[HSE06+D3] NbW₂Se₂S₃Cl (Pm): total spin moment per formula unit = 0.00 μB
[r2SCAN] LaSbS (P4/nmm): magnetic moment = 0.00 μB per formula unit
[LDA] AgLiMnS2 (I-4m2) (remark: not the ground state): magnetic moment = 4.09 μB per formula unit
[r2SCAN+U+rVV10] nickel oxide (Ni₁₂O₁₃) (C2/m): total magnetic moment = 0.00 μB per formula unit
[LDA] lanthanum manganese nickel oxide (La₂MnNiO₆) (Fm3̄m): magnetic moment = 4.95 μB/formula unit
[r2SCAN+U] sodium tungsten molybdenum oxide (Na₂WMoO₆) (P2₁/c): net magnetic moment = 0.00 μB/formula unit
[PBE] HfOSe (P2₁3): M_tot per f.u. = 0.00 μ_B
[r2SCAN] Zr-Co-Ni compound ZrCo₄Ni (F4̄3m): total spin moment = 6.53 μB/formula unit
[r2SCAN+U] yttrium nickel manganese oxide (Y₄NiMn₃O₁₂) (P1̄): net magnetic moment = 13.0 μB per formula unit
[r2SCAN+rVV10] Cu2CrTe4 (I-42m): total magnetic moment = 0.00 μB per formula unit
[r2SCAN] La-Ag-Sn compound LaAg₈Sn₄ (I4/mcm): total spin moment = 0.00 μB per formula unit
[r2SCAN] Li4Ge3SiO10 (P1): magnetic moment = 0.00 μB per formula unit
[r2SCAN+rVV10] Mo2Te3Se (P3m1): total spin moment per formula unit = 0.00 μB
[r2SCAN] CuHgSeCl (Pbam): total magnetic moment = 0.00 μB per formula unit
[r2SCAN+U] potassium cobalt oxide (K₂Co₂O₅) (R32): total magnetic moment = 0.00 μB per formula unit
[PBEsol] TaCrB3 (Cmcm): magnetic moment = 0.00 μB/formula unit